Simulation summary

orthorhombic BaIrS2 (space group #63) by PBEsol => calculated band gap 0.00 eV
monoclinic La8P4S3 (space group #12), V_S (q = 0) (site 1 of 2), 30-atom host supercell by r²SCAN => average outward displacement of the defect's nearest neighbors 0.036 Å, maximum host-atom displacement 0.048 Å